Within GGA-PBE, the potassium lanthanum zirconium oxide KLaZr2O6 (Pmm2) is found to have a unit cell volume of 145.2 Å³ and a number of formula units Z of 1.
Mg5S4Te (I-4) was studied in r²SCAN, where its unit cell volume (20 atoms) equals 489.0 Å³.
C7Sn (P3m1) was studied in GGA-PBEsol, where its unit cell volume equals 62.46 Å³ and its number of atoms in the cell equals 8.
intermetallic HfIrNi (P21/m) was studied in GGA-PBEsol, where its unit cell volume (Z = 2) equals 92.14 Å³.
Within HSE, the barium calcium tin oxide BaCaSn2O6 (P4/mmm) is found to have a unit cell volume of 134.8 Å³ and a number of atoms in the cell of 10.
Within GGA-PBEsol, Fe5Al2 (R-3m) is found to have a unit cell volume (hexagonal axes, 21 atoms) of 243.0 Å³ and a volume per atom of 11.57 Å³.
Ba2Co3S5 (Cmmm) was studied in HSE (remark: not the ground state), where its unit cell volume (Z = 2) equals 494.3 Å³ and its volume per atom equals 24.71 Å³.
Within r²SCAN+D4, NaHO (P4/nmm) is found to have a unit cell volume of 60.39 Å³ and a number of formula units Z of 2.
Ca2Rb2PAs (P4mm) was studied in GGA-PBEsol, where its unit cell volume equals 198.1 Å³, its number of formula units Z equals 1 and its volume per atom equals 33.02 Å³.
Within GGA-PBEsol, ZnSc2SiO6 (P21/c) is found to have a unit cell volume of 191.0 Å³ and a number of formula units Z of 2.
Within LDA, tetragonal PtS is found to have a unit cell volume of 72.03 Å³ and a number of formula units Z of 2.
the magnesium mercury oxide Mg3HgO4 (Cmmm) was studied in GGA-PBEsol, where its unit cell volume equals 172.1 Å³ and its number of formula units Z equals 2.
SnGe3O8 (C2/m) was studied in GGA-PBEsol, where its unit cell volume equals 250.3 Å³ and its number of formula units Z equals 2.
Within r²SCAN+rVV10, KTaS4 (C2/c) is found to have a unit cell volume of 616.8 Å³ and a number of formula units Z of 4.
Te2Se2O3 (P-1) was studied in r²SCAN+rVV10, where its unit cell volume (Z = 8) equals 1284 Å³ and its volume per atom equals 22.93 Å³.
Within r²SCAN, Y5ScIn2N2 (I4/mmm) is found to have a unit cell volume (20 atoms) of 430.3 Å³.
the indium gallium phosphide InGa6P7 (Imm2) was studied in r²SCAN, where its unit cell volume equals 587.2 Å³ and its number of atoms in the cell equals 28.
Within LDA, cubic ReO3 is found to have a unit cell volume (Z = 1) of 50.71 Å³.
Within r²SCAN, orthorhombic PdSi is found to have a unit cell volume (Z = 4) of 118.1 Å³.
LiNaPo2Se2S2 (F222) was studied in r²SCAN, where its unit cell volume (32 atoms) equals 789.0 Å³ and its volume per atom equals 24.66 Å³.
Within GGA-PBEsol, NaNCO (R3m) is found to have a unit cell volume (hexagonal axes) of 171.3 Å³ and a number of atoms in the cell of 12.
the strontium tin oxide Sr3Sn2O7 (Cmcm) was studied in SevenNet-0 (machine-learned potential), where its unit cell volume equals 706.8 Å³ and its number of atoms in the cell equals 48.
the rubidium barium sulfide RbBa3S4 (Pm-3m) was studied in r²SCAN, where its unit cell volume (8 atoms) equals 270.2 Å³.
TiCrSi3C5 (P3m1) was studied in r²SCAN, where its unit cell volume (Z = 1) equals 111.0 Å³.
Within PBE+D3(BJ), Sb2SeSTe (P2/m) is found to have a unit cell volume of 271.0 Å³ and a number of formula units Z of 2.
Within GGA-PBEsol, AlAs (I4/mmm) is found to have a unit cell volume (4 atoms) of 72.60 Å³.
Within PET-MAD-S 1.6 (machine-learned potential), CdPb2S2Se (Imm2) is found to have a unit cell volume of 305.8 Å³, a number of atoms in the cell of 12 and a volume per atom of 25.48 Å³.
the rubidium uranium neptunium sulfide Rb2UNp2S6 (C2/m) was studied in r²SCAN+rVV10, where its unit cell volume (22 atoms) equals 676.1 Å³.
Within GGA-PBE, Pt6GaSn (P4/mmm) is found to have a unit cell volume (Z = 1) of 128.1 Å³ and a volume per atom of 16.01 Å³.
B3P2Sb (Imm2) was studied in AM05, where its unit cell volume equals 163.4 Å³ and its number of formula units Z equals 2.
Ti3TaAl2C2 (P3m1) was studied in r²SCAN+rVV10, where its unit cell volume (8 atoms) equals 110.8 Å³ and its volume per atom equals 13.85 Å³.
intermetallic IrCuAl2 (P4/mmm) was studied in GGA-PBE, where its unit cell volume (Z = 1) equals 54.33 Å³ and its volume per atom equals 13.58 Å³.